UH₃CPO₅ in No. 2 by r2SCAN+rVV10 => net magnetic moment μ 0.0 μ_B/atom
γ-Nb₄N₃ in No. 139, substitutional Cd impurity at the Nb site (5-fold site), 1 in 20 by optB86b-vdW (remark: doubtful: it includes the strain energy of another functional's geometry) => substitutional energy 3.4 eV
thorium oxyselenide in No. 129 by r2SCAN => rigidity modulus 63.8 GPa, Young modulus 163 GPa, negative ratio of transverse to axial strain 0.28, crystallographic density Dx 9.42 g/cm3, bulk modulus 122 GPa, universal elastic anisotropy index 0.38; vs expt.: density = 9.49 g/cm³ (PbFCl type, X-ray density, X-ray diffraction)
ZB gallium arsenide, Ag at an interstitial site, in the growth that favours it most by r2SCAN with HSE06 band edges => formation energy at the VBM for charge state +1 1.50 eV, formation energy at the VBM for charge state 0 2.85 eV
P-3m1 ZrTe2(0001) on I41/amd YPO4(100) by r2SCAN+rVV10 => minimum interfacial distance 3.11 Å, interface dipole Δ -0.02 eV
La2AgCuO2Te2 in P-4m2 by r2SCAN (remark: signs depend on the cell's orientation) => electro-optical coefficient r13 1.58 pm/V, electro-optical coefficient r51 -1.01 pm/V
Cu₂Co₂PtNi in No. 123 by WC => net magnetic moment μ 0.7 μ_B/atom
MnCoGe in Pnma, at 600 K by r2SCAN (remark: metallic, and in good metals electrons carry most of the heat; by PBEsol, their part is 22 W/(m K) at 300 K; the lattice part leaves out scattering by electrons, so may be too high) => κph ∥ a 2.4 W/m·K, κL along b 3.1 W/m·K, c-axis phonon thermal conductivity kph 3.3 W/m·K
C₁₀H₈Cl₂CuN₂ in No. 2 by r2SCAN+rVV10 => electron DOS effective mass 7.4 m0, effective conduction band density of states (300 K) 5.1e+20 cm⁻³, CB1–CB2 separation within the CBM spin channel 0.00 eV, exchange splitting between the conduction band minima of the two spin channels 0.51 eV, effective mass of holes 4.7 m0, valence band DOS mass 4.0 m0
Mo4Se3Te5 in Cm by r2SCAN+rVV10 => volume 24 Å^3/atom
HP2-silicon disulfide, substitutional Li impurity at the Si site (site 2 of 3), 1 in 12 by HSE06 (remark: doubtful: it includes the strain energy of another functional's geometry) => substitutional energy 1.8 eV
C12H32CuLi2O18 in P1 by r2SCAN+rVV10 => closest H–O contact distance 0.97 Å, closest H–C contact distance 1.09 Å, closest C–O contact distance 1.39 Å, closest Li–O contact distance 1.88 Å, closest Cu–O contact distance 1.94 Å
AgVF6 in C2/m, holes by HSE06 with spin–orbit coupling => highest power factor normalised by the relaxation time at 300 K 16 ×10¹⁰ W/(m K² s), highest power factor normalised by the relaxation time at 600 K 28 ×10¹⁰ W/(m K² s), highest power factor normalised by the relaxation time at 900 K 29 ×10¹⁰ W/(m K² s)
orthorhombic NiSi (111)/hexagonal V₂GaC (0001) interface by r2SCAN+rVV10 => work of interfacial separation 4.88 J/m², minimum interfacial distance 2.40 Å, ΔΦ (NiSi relative to V₂GaC) -0.08 eV
CuV(PO₄)₂ in No. 11 by r2SCAN and HSE06 => electronic dielectric constant 3.68, ionic part of the relative permittivity 6.06, refractive index n 1.92, birefringence Δn 0.145, below-bandgap Fresnel reflectance 0.099, electronic polarizability volume 15.2 Å³ per formula unit
Na2BO2(OH) in Pnma by r2SCAN => electron DOS effective mass 0.52 m0, effective conduction band density of states (300 K) 9.5e+18 cm⁻³, energy separation to the next conduction band 1.06 eV, effective mass of holes 3.6 m0, valence band DOS mass 6.9 m0, Nv at 300 K 4.5e+20 cm⁻³
SnGeBi₂Te₅ in No. 160, +0.8% uniaxial strain along [1-100] by r2SCAN+rVV10 => lowest Γ-point phonon frequency excluding acoustic modes (imaginary reported as negative) 24.26 1/cm
Sr3MgSn6 in R-3c by r2SCAN => dNN(Sn–Sn) 2.82 Å, closest Mg–Sn contact distance 3.10 Å, closest Sr–Sn contact distance 3.37 Å
Hf₃Fe₂Ir in No. 123 by r2SCAN => main component Vzz of the EFG tensor at Fe 1.42 ×10²¹ V/m², Fe-site field-gradient asymmetry parameter 0.00
V9Mn4Ru11 in Cmmm by r2SCAN => net magnetic moment μ 0.0 μ_B/atom
cinnabar (mercury sulfide), +1.5% biaxial strain in the (11-20) plane, other dimensions held by r2SCAN+D3(BJ) => E(ε) − E(0) 1.728 meV per atom, average in-plane stress (tensile positive) 0.807 GPa
BaZnGeSi₂ in No. 119 by PET-MAD-S 1.6 (machine-learned potential) => lowest Γ-point phonon frequency excluding acoustic modes (imaginary reported as negative) 107.1 1/cm
HfSnO₄ in No. 65, +1% biaxial strain in the (001) plane by SevenNet-0 (machine-learned potential) => E(ε) − E(0) 2.299 meV per atom, average in-plane stress (tensile positive) 2.857 GPa
Co₂TaGa in No. 225 by r2SCAN => closest Co–Ga contact distance 2.56 Å, closest Co–Ta contact distance 2.56 Å
MgGeSb2 in I-42d, Li on Mg's site, in the growth that favours it most by r2SCAN+rVV10 with HSE06 band edges => defect formation energy at mid-gap 0.51 eV
rubidium tetrathioarsenate in No. 217 by r2SCAN+rVV10 shifted to the HSE06 gap => refractive index n (λ → ∞) 1.94, electronic dielectric constant 3.76, optical constant n at 589 nm 2.01, Vd 19, direct absorption onset at α = 1 μm⁻¹ 3.85 eV, theoretical absorption onset energy minus bandgap 0.51 eV
BaAu2Te2 in I41/amd by r2SCAN+rVV10 => average Bader charge of Ba 1.44 e, average Bader charge of Au -0.25 e, average Bader charge of Te -0.48 e
wollastonite-type calcium metagermanate by r2SCAN => crystallographic density Dx 3.69 g/cm3, signed distance to the hull of all other phases (positive above) 12 meV per atom, E_coh per atom 5.42 eV atom⁻¹; vs expt.: density = 3.75 g/cm³ (wollastonite type)
KLaSiS₄ in No. 11 by r2SCAN+rVV10 shifted to the HSE06 gap => direct absorption onset at α = 1 μm⁻¹ 3.84 eV, theoretical absorption onset energy minus bandgap 0.30 eV, direct absorption onset at α = 10 μm⁻¹ 4.41 eV, direct absorption coefficient at 589 nm 0.00 per μm, ideal solar cell efficiency η (thickness L = 0.5 μm, direct absorption) 0.5 %
hexagonal AlN (101̄0)/trigonal HfSe₂ (0001) interface by r2SCAN+rVV10 => work of interfacial separation 0.45 J/m², minimum interfacial distance 2.71 Å, interface dipole Δ 0.08 eV
Ba₃Si₄ in No. 136, free holes by HSE06 with spin–orbit coupling => Seebeck coefficient (1e+18 cm⁻³ doping, 300 K) 593 μV K⁻¹, Seebeck coefficient (1e+19 cm⁻³ doping, 300 K) 410 μV K⁻¹, Seebeck coefficient (1e+20 cm⁻³ doping, 300 K) 218 μV K⁻¹, Seebeck coefficient (1e+21 cm⁻³ doping, 300 K) 70 μV K⁻¹
AgZnF3 in P4/mbm by HSE06 => theoretical minimum direct band gap 3.37 eV, theoretical electronic band gap Eg with SOC included 3.30 eV